Computed values

Task: estimate the SevenNet-0 (machine-learned potential) result for perovskite CdCsF3 (+2% equibiaxial strain in (001), other strain components zero).
Answer: lowest optical phonon frequency at Γ (imaginary shown as negative) 63.17 cm-1

Q: What does MACE-MPA-0 (machine-learned potential) give for VRuN2 in No. 187?
A: The lowest optical phonon frequency at Γ (imaginary shown as negative) is 132.7 cm-1.

Q: What does PBEsol give for Zn2CaAs2 in No. 164 (at 2 GPa)?
A: The lowest optical phonon frequency at Γ (imaginary shown as negative) is 65.36 cm-1, the direction-averaged lattice contribution to the thermal conductivity at 300 K is 5.326 W/(m·K), the phonon thermal conductivity κph in the plane normal to c at 300 K is 6.335 W/(m·K), the c-axis component of the lattice thermal conductivity tensor at 300 K is 3.309 W/(m·K) and the Tr(κL)/3 at 300 K with zero isotopic mass variance is 5.384 W/(m·K).

Task: estimate the PET-MAD-S 1.6 (machine-learned potential) result for CuBa2O2Cl in No. 166.
Answer: lowest optical phonon frequency at Γ (imaginary shown as negative) 45.10 cm-1, direction-averaged lattice contribution to the thermal conductivity at 300 K 3.449 W/(m·K), phonon thermal conductivity κph in the plane normal to c at 300 K 3.888 W/(m·K), c-axis component of the lattice thermal conductivity tensor at 300 K 2.571 W/(m·K) and Tr(κL)/3 at 300 K with zero isotopic mass variance 3.475 W/(m·K)

Q: What does PBE give for K2NiF4-type TiSr2O4 (at 15 GPa)?
A: The lowest optical phonon frequency at Γ (imaginary shown as negative) is 138.6 cm-1.

Q: What does PET-OMAD-S (machine-learned potential) give for AlYN2 in No. 156 (at 1.5 GPa)?
A: The lowest optical phonon frequency at Γ (imaginary shown as negative) is 159.3 cm-1, the direction-averaged lattice contribution to the thermal conductivity at 300 K is 18.84 W/(m·K), the phonon thermal conductivity κph in the plane normal to c at 300 K is 20.84 W/(m·K), the c-axis component of the lattice thermal conductivity tensor at 300 K is 14.83 W/(m·K) and the Tr(κL)/3 at 300 K with zero isotopic mass variance is 18.84 W/(m·K).

Task: estimate the PET-OMat-S (machine-learned potential) result for CoTe in P63/mmc.
Answer: lowest optical phonon frequency at Γ (imaginary shown as negative) 94.37 cm-1

Task: estimate the r2SCAN result for Mo2WTa in No. 225.
Answer: lowest optical phonon frequency at Γ (imaginary shown as negative) 165.6 cm-1, total EPC strength λ 0.241 and electron mean free path at 300 K 18.54 nm

Q: What does LDA give for 3R-InCuO2 (at 1.5 GPa)?
A: The lowest optical phonon frequency at Γ (imaginary shown as negative) is 121.5 cm-1.

Task: estimate the MACE-MPA-0 (machine-learned potential) result for Al2RhTi in No. 123 (lattice parameters set to TiAgAl2 values).
Answer: lowest optical phonon frequency at Γ (imaginary shown as negative) -28.47 cm-1

Q: What does PBEsol give for CuRu2Ti in No. 123?
A: The lowest optical phonon frequency at Γ (imaginary shown as negative) is 65.33 cm-1.

Q: What does PBEsol give for a freestanding sheet of InAsSTe2?
A: The lowest optical phonon frequency at Γ (imaginary shown as negative) is -84.84 cm-1.